Calculated properties

| crystal | space group | functional | result |
|---|---|---|---|
| MoNdBa2O6 | C2/m | r2SCAN+U | conduction-band density-of-states effective mass 1.8 m_0; conduction-band effective DOS at 300 K 6.2e+19 cm^-3; CB1–CB2 separation within the CBM spin channel 0.18 eV; hole effective mass mp* 4.8 m_0; valence-band density-of-states effective mass 9.4 m_0; valence band effective density of states Nv at 300 K 7.3e+20 cm^-3 |
| Tutton's salt Rb2Fe(SO4)2·6H2O | - | r2SCAN+U | conduction-band density-of-states effective mass 7.4 m_0; conduction-band effective DOS at 300 K 5.1e+20 cm^-3; CB1–CB2 separation within the CBM spin channel 0.00 eV; energy separation to the opposite-spin conduction band minimum 0.02 eV; valence-band density-of-states effective mass 23 m_0; valence band effective density of states Nv at 300 K 2.7e+21 cm^-3 |
| Li3Ag3CuF8 | C2/m | r²SCAN | conduction-band density-of-states effective mass 12 m_0; conduction-band effective DOS at 300 K 1.1e+21 cm^-3; CB1–CB2 separation within the CBM spin channel 0.36 eV; valence-band density-of-states effective mass 20 m_0; valence band effective density of states Nv at 300 K 2.2e+21 cm^-3; ΔE to next VB (same spin) 0.62 eV |
| RaNi4O8 | R-3m | r2SCAN+U | conduction-band density-of-states effective mass 8.4 m_0; conduction-band effective DOS at 300 K 6.1e+20 cm^-3; CB1–CB2 separation within the CBM spin channel 0.00 eV; hole effective mass mp* 4.2 m_0; valence-band density-of-states effective mass 6.2 m_0; valence band effective density of states Nv at 300 K 3.9e+20 cm^-3 |
| C9H12BIO5 | P-1 | r2SCAN+rVV10 | conduction-band density-of-states effective mass 13 m_0; conduction-band effective DOS at 300 K 1.2e+21 cm^-3; ΔE to next CB 0.01 eV; hole effective mass mp* 3.6 m_0; valence-band density-of-states effective mass 5.1 m_0; valence band effective density of states Nv at 300 K 2.9e+20 cm^-3 |
| barium indate (Ba2In2O5) | I-42m | r²SCAN | conduction-band density-of-states effective mass 0.38 m_0; conduction-band effective DOS at 300 K 5.8e+18 cm^-3; ΔE to next CB 2.77 eV; hole effective mass mp* 2.1 m_0; valence-band density-of-states effective mass 2.2 m_0; valence band effective density of states Nv at 300 K 8.2e+19 cm^-3 |
| MgSrBaS3 | Pnma | r2SCAN+rVV10 | conduction-band density-of-states effective mass 0.54 m_0; conduction-band effective DOS at 300 K 9.9e+18 cm^-3; ΔE to next CB 0.16 eV; hole effective mass mp* 1.5 m_0; valence-band density-of-states effective mass 2.7 m_0; valence band effective density of states Nv at 300 K 1.1e+20 cm^-3 |
| C16H16Au2Cl4CuN10 | C2/m | r2SCAN+rVV10 | conduction-band density-of-states effective mass 14 m_0; conduction-band effective DOS at 300 K 1.3e+21 cm^-3; CB1–CB2 separation within the CBM spin channel 0.48 eV; hole effective mass mp* 18 m_0; valence-band density-of-states effective mass 11 m_0; valence band effective density of states Nv at 300 K 9.7e+20 cm^-3 |